Computed values

Q: What does DFT (r2SCAN) give for ScMgAuAl (F-43m)?
A: The mean atoms-in-molecules (AIM) charge on Sc is 1.47 e, the mean atoms-in-molecules (AIM) charge on Mg is 1.58 e, the mean atoms-in-molecules (AIM) charge on Au is -2.17 e and the mean atoms-in-molecules (AIM) charge on Al is -0.87 e.

Task: estimate the DFT (r2SCAN) result for Y2CuPt (Fm-3m).
Answer: crystal density 8.665 g cm⁻³, average distance from each atom to its closest neighbor 3.006 Å, length of lattice vector a 6.942 Å and Pt-site bond length averaged over the 8 nearest neighbours 3.006 Å

Task: estimate the r2SCAN+rVV10 result for Yb2ZnSe4 (Fd-3m).
Answer: crystal density 6.71 g cm⁻³

Task: estimate the r2SCAN+rVV10 result for zinc-blende gallium bismuthide.
Answer: real part ε1 of the complex permittivity for 633 nm light 6.4 and imaginary part of the dielectric constant at a wavelength of 633 nm 14

Q: What does DFT (r2SCAN) give for Ba2H3Br (P-3m1)?
A: The r.m.s. amplitude of thermal vibration of Ba along the c-axis at T = 298 K is 0.113 Å, the Ba RMS displacement ⊥ c at 298 K is 0.109 Å, the r.m.s. amplitude of thermal vibration of H along the c-axis at T = 298 K is 0.196 Å, the H RMS displacement ⊥ c at 298 K is 0.178 Å, the r.m.s. amplitude of thermal vibration of Br along the c-axis at T = 298 K is 0.119 Å and the Br RMS displacement ⊥ c at 298 K is 0.141 Å.

Q: What does DFT (r2SCAN) give for ZnTiN2 (P3m1)?
A: The average volume per atom is 10.6 Å³ per atom.

Q: What does DFT (r2SCAN) give for TiRhPdAl (I-4m2)?
A: The shortest Rh–Al distance is 2.68 Å, the shortest Ti–Pd distance is 2.68 Å and the shortest Ti–Rh distance is 2.68 Å.

Q: What does hybrid DFT (HSE06) give for RbTlClF (P3m1)?
A: The calculated minimum vertical gap between the valence and conduction bands is 4.74 eV, the bandgap calculated with spin–orbit coupling (SOC) is 4.43 eV and the calculated spin-orbit-corrected direct band-gap energy is 4.52 eV.

Q: What does r2SCAN with the coupling to phonons give for ScTi4N5 (I4/mmm) (spin-orbit: if heavy)?
A: The Sommerfeld coefficient γ (r2SCAN, SOC-corrected where applicable) is 16.06 mJ/(mol K²).

Task: estimate the DFT (r2SCAN) result for PdPt (I41/amd).
Answer: site-projected magnetic moment of Pd 0.40 μB and site-projected magnetic moment of Pt 0.56 μB

Q: What does r2SCAN+U and HSE06 give for CaV2O(PO4)2 (Pnma)?
A: The high-frequency relative permittivity is 3.21, the ionic permittivity is 6.56, the refractive index n is 1.79, the birefringence is 0.066, the sub-bandgap reflectance is 0.080 and the electronic polarizability αe is 17.0 Å³ per formula unit.

Task: estimate the DFT (PBEsol) result for the (11-20) surface of Mg4Pt2GaGe (P-6m2) (film thickness 8.7 Å).
Answer: average DOS within approximately ±0.2 eV of the Fermi level 0.367 states/eV per atom

Task: estimate the r2SCAN+D3(BJ) result for Y3Sc2SiTe5 (C2/m) ((010) biaxial strain, ε = +0.8%).
Answer: average DOS within approximately ±0.4 eV of the Fermi level 0.300 states/eV per atom, strain energy 1.661 meV/atom and half-trace of the in-plane stress tensor (compression negative) 1.094 GPa

Q: What does DFT (r2SCAN) give for Mg8ZnGa2 (Immm)?
A: The ωp is 5.17 eV, the root-mean-square Fermi velocity is 8.06 ×10⁵ m/s, the λ × ρ0 is 15.8 ×10⁻¹⁶ Ω m², the lowest plasma frequency ωp is 5.08 eV, the plasma frequency along the direction where it is highest is 5.25 eV and the best-axis ρλ is 15.2 ×10⁻¹⁶ Ω m².

Q: What does PET-OMat-S (machine-learned potential) give for Zr4VGe3 (I4/mcm) (remark: without LO-TO splitting)?
A: The highest phonon wavenumber at q = 0 (without LO–TO splitting) is 275 1/cm.

Task: estimate the WC result for Cs3Rb2CuSb2 (R-3m) (remark: doubtful: it includes the strain energy of another functional's geometry).
Answer: formation energy from the elements -0.36 eV/atom

Task: estimate the DFT (r2SCAN) result for La2PdCuGe4 (Amm2).
Answer: average Bader volume per La atom 22.4 Å^3, average Bader volume per Pd atom 20.0 Å^3, average Bader volume per Cu atom 15.0 Å^3 and average Bader volume per Ge atom 21.3 Å^3

Task: estimate the DFT (r2SCAN) result for the (010) surface of Ca2AlGe2 (Ibam).
Answer: r2SCAN molecular adsorption energy of NH3 -0.83 eV

Task: estimate the DFT (r2SCAN) result for SrPdAl3 (Pnma).
Answer: average volume per atom 20.5 Å³ per atom

Task: estimate the r2SCAN+rVV10 result for amorphous La2O3-Al2O3-ZrO2-HfO2 (13.5 mol% Al2O3, 10.8 mol% ZrO2 and 9 mol% HfO2, balance La2O3) (remark: a learned potential made the glass).
Answer: constant-volume specific heat (harmonic approximation, 500 K) 0.402 kJ/(kg K) and constant-volume specific heat (harmonic approximation, 600 K) 0.412 kJ/(kg K)

Task: estimate the hybrid DFT (HSE06) result for magnesium aluminum oxide spinel ((110) biaxial strain, ε = -1%).
Answer: calculated lowest direct bandgap 7.291 eV

Task: estimate the DFT (r2SCAN) result for the (110) surface of β′-AgZn (Pm-3m) (ending in AgZn over AgZn).
Answer: work function Φ 4.66 eV

Q: What does DFT (r2SCAN) give for NiAlSi (R-3m)?
A: The 400–700 nm absorption cross section per volume of a sphere in water in the small-particle limit is 16 μm²/μm³ and the 700–1350 nm absorption cross section per volume of a sphere in water in the small-particle limit is 7.2 μm²/μm³.

Task: estimate the DFT (r2SCAN) result for NiSb2 (Fm-3m) (on the lattice of PtSb2).
Answer: magnetic moment 0.00 μ_B/atom

Q: What does r2SCAN+rVV10 give for the (100) surface of Li2W4O8I3Br7 (P-1)?
A: The VBM depth below vacuum is 6.24 eV.

Task: estimate the r2SCAN+rVV10 result for RbNaZnS2 (C2/c).
Answer: average Bader volume per Rb atom 29.7 Å^3, average Bader volume per Na atom 9.4 Å^3, average Bader volume per Zn atom 13.8 Å^3 and average Bader volume per S atom 35.8 Å^3

Task: estimate the r2SCAN shifted to the HSE06 gap result for Sr2BiInO6 (P21/c).
Answer: calculated absorption onset relative to the band gap 0.34 eV, lowest photon energy with direct absorption coefficient α_dir ≥ 10 μm⁻¹ 2.82 eV, absorption coefficient at 589 nm from direct transitions 0.00 per μm and ideal PCE at 0.5 μm absorber thickness (direct transitions only) 10.3 %

Q: What does r2SCAN+rVV10 give for TiSbTe4 (P21/m)?
A: The average volume per atom is 30.1 Å³ per atom.

Q: What does DFT (r2SCAN) give for Ce2Co5B2 (P63/mmc)?
A: The formation energy from the elements is -0.31 eV/atom.

Q: What does DFT (r2SCAN) give for a dilute Co impurity in Ba2ZrRuO6 (Fm-3m) (remark: it replaces Zr)?
A: The ΔH_soln (at solute saturation) is -0.30 eV, the volume change is -6.4 Å³ per solute atom and the solute magnetic moment is 2.6 μB.

Task: estimate the DFT (r2SCAN) result for La2Ga6Sn (P-3m1).
Answer: ε2 at 3 eV excluding the intraband (Drude) term 19 and ε2 at 5 eV excluding the intraband (Drude) term 5.9

Task: estimate the r2SCAN with HSE06 band edges result for a Be(B) center in Cu2B2SeS3 (C2) (Δμ at the growth limit of lowest defect ΔHf).
Answer: energy of formation for net charge 0 with the electron chemical potential at the VBM 0.86 eV and energy of formation for net charge -1 with the electron chemical potential at the VBM 0.95 eV